Simulation summary

According to r2SCAN+DMFT at 600 K, IrBiO₄ [P2₁/c] has a resistivity change with the assumed scattering rate scaled by 0.1 of 61 %.